Computed values

crystal; space group; theory; result
KH2N; P21/m; WC; unit cell volume (Z = 2) 101.1 Å³
Cu3PTe4; P-43m; r2SCAN; "conventional cell volume 205.7 Å³; number of atoms in the cell 8; volume per atom 25.71 Å³"
niobium rhodium arsenide (NbRhAs2); Pnma; r2SCAN+SOC; "unit cell volume 261.0 Å³; number of formula units Z 4"
Zn2PbSiN4; Pm; r2SCAN; "volume of the conventional unit cell 101.8 Å³; number of formula units Z 1"
calcium silver oxide (Ca4Ag2O7); P21/c; r2SCAN+U; "cell volume 351.8 Å³; number of atoms in the cell 26"
LuMg2SbO6; C2/m; r2SCAN; "conventional cell volume 235.4 Å³; number of atoms in the cell 20"
intermetallic IrSn; Cmcm; PBEsol; "unit cell volume 153.6 Å³; number of formula units Z 4"
AuSiP; R3m; r2SCAN+rVV10; cell volume V (hexagonal axes, Z = 3) 180.3 Å³
Ta3HfC2N2; P3m1; MACE-MPA-0 (machine-learned potential); "unit cell volume 91.10 Å³; number of atoms in the cell 8"
In2BP2As; Imm2; PBEsol; "cell volume V 249.2 Å³; number of atoms in the cell 12; volume per atom 20.77 Å³"
molybdenum phosphide (MoP); P-6m2; PBEsol; "volume of the conventional unit cell 28.33 Å³; number of atoms in the cell 2"
WIr7; Fm-3m; SevenNet-0 (machine-learned potential); "unit-cell volume (32 atoms) 472.3 Å³; volume per atom 14.76 Å³"
silver nickel fluoride (AgNiF6); P-1; r2SCAN+U; unit-cell volume (8 atoms) 98.00 Å³
tungsten zinc carbide (W2ZnC); R-3m; PBEsol; unit-cell volume (hexagonal axes, Z = 3) 154.1 Å³
barium tin ruthenium oxide (Ba4SnRu3O12); R-3m; r2SCAN; "unit-cell volume (hexagonal axes, Z = 3) 838.2 Å³; volume per atom 13.97 Å³"
intermetallic CaPtCd2; Pnma; r2SCAN; cell volume V (16 atoms) 358.2 Å³
intermetallic TiNbMo2; Imm2; PBEsol; unit cell volume (Z = 2) 127.0 Å³
silver zirconium indium carbide (AgZr4InC2); P-6m2; OFR2; "unit cell volume 140.5 Å³; number of atoms in the cell 8; volume per atom 17.56 Å³"
VY2AsO8; I-4; PBEsol; "volume of the unit cell 278.4 Å³; number of formula units Z 2; volume per atom 11.60 Å³"
intermetallic HfMn2; P63/mmc; r2SCAN; cell volume V (12 atoms) 190.1 Å³
Ti3B4; Immm; r2SCAN; "unit cell volume 135.5 Å³; number of formula units Z 2"
intermetallic Sc6Au4AlIn; I4/mmm; r2SCAN+rVV10; "conventional cell volume 472.8 Å³; number of formula units Z 2; volume per atom 19.70 Å³"
vanadium tantalum carbide (VTaC2); P-6; revPBE; "volume of the conventional unit cell 134.4 Å³; number of formula units Z 3"
barium silver scandium telluride (BaAgScTe3); Cmcm; HSEsol; "unit cell volume (24 atoms) 709.9 Å³; volume per atom 29.58 Å³"